Calculated properties

Within r2SCAN, Be5Te3Se2 (I-4m2) is found to have a CV,m at 50 K of 52 J/(mol K), a CV,m at 100 K of 103 J/(mol K), a CV,m at 200 K of 169 J/(mol K), a CV,m at 298 K of 204 J/(mol K), a CV,m at 600 K of 236 J/(mol K) and a CV,m at 1000 K of 244 J/(mol K).